Simulation summary

Formula	Space group	System	Method	Result
BeZn2Te3	No. 156	-	PET-MAD-S 1.6 (machine-learned potential)	average lattice thermal conductivity at 300 K 22.03 W m⁻¹ K⁻¹; lattice thermal conductivity κ⊥ (normal to c) at 300 K 22.77 W m⁻¹ K⁻¹; c-axis phonon thermal conductivity κph at T = 300 K 20.55 W m⁻¹ K⁻¹; lattice thermal conductivity (κxx + κyy + κzz)/3 at 300 K with one isotope per element 23.12 W m⁻¹ K⁻¹
GaAl2As2Sb	No. 119	at 3 GPa	PET-OMat-S (machine-learned potential)	average lattice thermal conductivity at 300 K 26.50 W m⁻¹ K⁻¹; lattice thermal conductivity κ⊥ (normal to c) at 300 K 29.59 W m⁻¹ K⁻¹; lattice thermal conductivity (κxx + κyy + κzz)/3 at 300 K with one isotope per element 26.85 W m⁻¹ K⁻¹